Calculated properties

Crystal  Symmetry  Case  Method  Remark  Result  lab value
scandium nitride (Sc$_{2}$N)  P6$_{3}$mc  -  MACE-MPA-0 (machine-learned potential)  -  wavenumber of the lowest-lying optical phonon at the Brillouin zone centre (negative if imaginary) 66.21 cm^-1  -
indium tantalum selenide (InTaSe$_{4}$)  C2/m  -  r2SCAN+rVV10  -  N(E$_{F}$) including spin-orbit coupling 0.04 per eV per atom  -
intermetallic CoAg$_{8}$  I4/mmm  -  EAM (force field)  -  elastic tensor component C$_{44}$ 55.44 GPa; Hill-averaged Poisson ratio 0.353; longitudinal sound speed in the polycrystalline material 3.949 km s⁻¹; S-wave velocity of the polycrystalline material 1.883 km s⁻¹; Θ$_{D}$ (elastic) 248.0 K  -
Al2BiS4(100)  P4/nnc, No. 126  2 S termination above BiAl2  r2SCAN meta-GGA  -  calculated electronic band gap of the surface 2.06 eV  -
SrPtOsO6  P312  -  r2SCAN meta-GGA  -  E above hull 25 meV atom⁻¹; cohesion energy 5.08 eV atom⁻¹; crystal density 7.47 g/cm^3; SOC-corrected formation energy -1.474 eV atom⁻¹  -
lanthanum magnesium germanide (La$_{6}$Mg$_{23}$Ge)  Fm$\bar{3}$m  -  r2SCAN meta-GGA  -  mean Bader atomic volume of lanthanum 29.3 Å³; mean Bader atomic volume of magnesium 25.1 Å³; mean Bader atomic volume of germanium 35.6 Å³  -
magnesium indium chromium fluoride (MgIn$_{2}$CrF$_{6}$)  I4/mmm  -  r2SCAN+U  -  average volume per atom 14.2 Å3/atom  -
largely disordered LaTc on amorphous Al2O3 with 4.5 O/nm² between them  -  -  r2SCAN meta-GGA  a learned potential made the glass; this method failed its lab check  metal gate effective work function 2.979 eV  -
yttrium gold tin sulfide (YAuSnS$_{3}$)  Cmcm  -  r2SCAN meta-GGA  -  electron DOS effective mass 1.9 m_0; N$_{c}$ at 300 K 6.4e+19 per cm³; energy separation to the next conduction band 0.00 eV; hole effective mass 0.40 m_0; DOS effective mass m*$_{DOS}$ (holes) 0.55 m_0; N$_{v}$ at 300 K 1e+19 per cm³  -
lithium thallium indium fluoride (LiTl$_{2}$InF$_{6}$)  Fm$\bar{3}$m  -  HSE06 hybrid DFT  -  calculated E$_{gap}$ 5.14 eV  -
intermetallic YHfRhIr  F$\bar{4}$3m  -  r2SCAN meta-GGA  -  density of electronic states at ε$_{F}$ 0.60 per eV per atom  -
silver chromium titanium sulfide (Ag$_{2}$CrTi$_{2}$S$_{6}$)  C2/m  -  r2SCAN+SOC  -  Cr orbital magnetic moment (spin quantization axis along b) -0.020 μ_B; Ti orbital magnetic moment (spin quantization axis along b) -0.008 μ_B; orbital magnetic moment of chromium with spins along [1 0 0.47] -0.022 μ_B; orbital magnetic moment of titanium with spins along [1 0 0.47] -0.006 μ_B  -
Zr$_{3}$O(10$\bar{1}$1) (R$\bar{3}$c)/RbErS$_{2}$(10$\bar{1}$4) (R$\bar{3}$m) interface  -  -  r2SCAN+rVV10  -  shortest film–substrate distance 2.61 Å; potential step due to the interface dipole 1.03 eV  -
rubidium mercury plutonium telluride (Rb$_{2}$Hg$_{2}$PuTe$_{4}$)  C2/m  -  r2SCAN+rVV10  -  net spin moment 0.61 μB per atom  -
Bi12TiO20  I23  electrons  HSE06+SOC  -  S (900 K, doping 1e+18 cm⁻³) -678 μV K⁻¹; S (900 K, doping 1e+19 cm⁻³) -480 μV K⁻¹; S (900 K, doping 1e+20 cm⁻³) -284 μV K⁻¹; S (900 K, doping 1e+21 cm⁻³) -102 μV K⁻¹  -
Na3LiRuO5  P-1  -  r2SCAN meta-GGA  -  hole effective mass m$_{h}$* at 11° to the [1$\bar{1}$$\bar{1}$] axis 13 m_0; hole effective mass m$_{h}$* at 14° to the [101] axis 49 m_0  -
lutetium tantalum oxide (LuTaO$_{4}$)  Cmc2$_{1}$  -  SOGGA  -  hole effective mass m$_{h}$* harmonically averaged over directions 1.852 m_0  -
vanadium aluminum carbide (V$_{2}$AlC)  R$\bar{3}$m  -  r2SCAN meta-GGA  -  wavenumber of the lowest-lying optical phonon at the Brillouin zone centre (negative if imaginary) 178.3 cm^-1  -
CuAl2-type FeSn$_{2}$  -  +3% shear strain between [100] and [001]  GGA-PBEsol  -  average DOS within approximately ±0.2 eV of the Fermi level 0.539 states/eV per atom; spin polarisation near the Fermi level -24.84 %; maximum site-projected spin moment 1.569 μ_B; ΔE vs. the undeformed cell 2.928 meV atom⁻¹; shearing stress 1.701 GPa  unstrained FeSn2 (C16 (CuAl2 type), I4/mcm): ordered moment = 1.64 μB (for Fe, 5 K)
Ag3NbS4  P-43m  N on S's site  r2SCAN+rVV10 with HSE06 band edges  further charges may be stable  unpaired electron number in the q = +1 state 2; unpaired electron number in the q = 0 state 1; unpaired electron number in the q = -1 state 0.00  -
CuAu-ordered CuAlS$_{2}$  -  Mg-on-Cu substitution, in the growth that favours it most  r2SCAN with HSE06 band edges  further charges may be stable  formation energy at the VBM for charge state +1 -0.46 eV; formation energy at the VBM for charge state -1 4.86 eV  -
bismuth copper palladium selenide (BiCuPdSe$_{3}$)  P2$_{1}$2$_{1}$2$_{1}$  Cu vacancy, in the growth that favours it most  r2SCAN with HSE06 band edges  -  formation energy at the VBM for charge state 0 1.07 eV; formation energy at the VBM for charge state -1 1.08 eV  -
silver bismuth plutonium selenide (Ag$_{2}$BiPuSe$_{4}$)  P2/m  -  r2SCAN meta-GGA  -  mean Bader atomic volume of silver 20.1 Å³; mean Bader atomic volume of bismuth 23.6 Å³; mean Bader atomic volume of plutonium 21.6 Å³; mean Bader atomic volume of selenium 28.5 Å³  -
strontium bismuth oxide (SrBi$_{5}$O$_{9}$)  P1  -  HSE06 hybrid DFT  -  calculated E$_{gap}$ 1.57 eV  -
Ba$_{2}$BiV$_{2}$O$_{7}$(PO$_{4}$)  P2$_{1}$/c  (10$\bar{1}$)-oriented surface  r2SCAN meta-GGA  -  surface ionisation energy 5.67 eV  -
Na$_{3}$MoO$_{3}$F$_{3}$  R3  -  r2SCAN meta-GGA  -  stiffness matrix element C$_{11}$ 93.8 GPa; stiffness matrix element C$_{12}$ 39.3 GPa; stiffness matrix element C$_{13}$ 32.5 GPa; stiffness matrix element C$_{33}$ 71.3 GPa; stiffness matrix element C$_{44}$ 28.2 GPa; stiffness matrix element C$_{14}$ 2.2 GPa  -
Ra2SrCl6  Immm  -  r2SCAN+rVV10 shifted to the HSE06 gap  -  direct absorption onset at α = 1 μm⁻¹ 6.67 eV; calculated E$_{onset}$ − E$_{g}$ 0.21 eV; direct absorption onset at α = 10 μm⁻¹ 7.26 eV; direct absorption coefficient at 589 nm 0.00 per μm; photovoltaic efficiency limit of a 0.5 μm film from direct optical transitions 0.0 %  -
Si  C2/m  at 1 GPa  r2SCAN meta-GGA  -  wavenumber of the lowest-lying optical phonon at the Brillouin zone centre (negative if imaginary) 95.74 cm^-1; average lattice thermal conductivity at 300 K 64.16 W/mK; lattice thermal conductivity (κ$_{xx}$ + κ$_{yy}$ + κ$_{zz}$)/3 at 300 K with one isotope per element 66.72 W/mK  Si (diamond, Fd-3m) at ambient pressure: thermal conductivity = 1.5 W/(cm K)
strontium zinc nitride (Sr$_{6}$Zn$_{2}$N)  P2$_{1}$/c  (001)-oriented surface, outermost layer Sr, subsurface 2 Zn  r2SCAN meta-GGA  -  work function Φ 2.69 eV  -
TeSe$_{3}$O  P1  conduction electrons  r2SCAN+SOC  -  S (300 K, doping 1e+18 cm⁻³) -644 μV K⁻¹; S (300 K, doping 1e+19 cm⁻³) -446 μV K⁻¹; S (300 K, doping 1e+20 cm⁻³) -253 μV K⁻¹; S (300 K, doping 1e+21 cm⁻³) -86 μV K⁻¹  -
intermetallic Ba$_{5}$Mg$_{4}$In  P4/mmm  -  r2SCAN meta-GGA  metallic, and in good metals electrons carry most of the heat  bulk/shear modulus ratio 1.56; longitudinal wave velocity 3.04 km s⁻¹; shear wave velocity 1.79 km s⁻¹; average speed of sound 1.98 km s⁻¹; Debye characteristic temperature 170 K; κ$_{ph}$,min 0.31 W/mK  -
cesium hafnium fluoride (Cs$_{2}$HfF$_{6}$)  P$\bar{3}$m1  Sr-on-Cs substitution, in the growth that favours it most  r2SCAN with HSE06 band edges  further charges may be stable  formation energy at the VBM for charge state +1 -5.96 eV; formation energy at the VBM for charge state 0 1.51 eV  -